Within DFT (r2SCAN), Ru7IrO16 (Immm) (remark: may be too low, without LO-TO splitting) is found to have a highest phonon frequency of 720 cm-1.
yttrium bismuth sulfide (YBiS3) (P2_1/m, #11) was studied in r²SCAN+rVV10, where its highest phonon frequency equals 319 cm-1, its highest longitudinal phonon frequency at gamma equals 319 cm-1, its mean phonon frequency equals 176 cm-1, its Debye temperature of the mean phonon frequency equals 337 K, its widest phonon gap equals 12 cm-1 and its zero point energy equals 32.6 meV/atom.
Within r²SCAN+U, MoO2Te (P-1, #2) (remark: may be too low, without LO-TO splitting) is found to have a highest phonon frequency of 524 cm-1.
Within r²SCAN+rVV10, barium yttrium indium telluride (Ba2YInTe5) (Cmc2_1, #36) is found to have a highest phonon frequency of 202 cm-1, a mean phonon frequency of 96 cm-1, a Debye temperature of the mean phonon frequency of 184 K, a widest phonon gap of 8 cm-1, a zero point energy of 17.8 meV/atom and an isochoric specific heat at 298 K of 0.197 J/(g K).
GaSiS3 (P-31m, #162) was studied in r²SCAN+rVV10, where its highest phonon frequency equals 596 cm-1, its mean phonon frequency equals 261 cm-1, its Debye temperature of the mean phonon frequency equals 500 K, its widest phonon gap equals 96 cm-1, its zero point energy equals 48.5 meV/atom and its isochoric specific heat at 298 K equals 0.551 J/(g K).
Y4Te2SeS4 (C2/m, #12) was studied in r²SCAN+rVV10, where its highest phonon frequency equals 331 cm-1, its highest longitudinal phonon frequency at gamma equals 325 cm-1, its mean phonon frequency equals 169 cm-1, its Debye temperature of the mean phonon frequency equals 324 K, its widest phonon gap equals 15 cm-1 and its zero point energy equals 31.4 meV/atom.
Within DFT (r2SCAN), barium bismuth gallium oxide (BaBiGaO4) (P2_1/m, #11) is found to have a highest phonon frequency of 715 cm-1, a highest longitudinal phonon frequency at gamma of 715 cm-1, a mean phonon frequency of 285 cm-1, a Debye temperature of the mean phonon frequency of 547 K, a widest phonon gap of 76 cm-1 and a zero point energy of 53.0 meV/atom.
yttrium tungsten boride (Y3WB7) (Cmcm, #63) was studied in DFT (r2SCAN) (remark: has imaginary modes; may be too low, without LO-TO splitting), where its highest phonon frequency equals 766 cm-1.